First-principles data

## film of amorphous Si0.8Zr0.2O2 on 1L WSe2
r2SCAN results
remark: a learned potential made the glass; this method failed its lab check
density of the dielectric: 2.627 g/cm³
optical dielectric constant of the insulator: 2.398

## amorphous Ga0.8Sr0.2O1.4 on GaN
r2SCAN results
remark: a learned potential made the glass
density of the dielectric: 4.686 g/cm³
optical dielectric constant of the insulator: 3.175

## film of amorphous Si0.8Ti0.2O2 on 1L MoTe2
r2SCAN results
remark: a learned potential made the glass; this method failed its lab check
density of the dielectric: 2.360 g/cm³
optical dielectric constant of the insulator: 2.444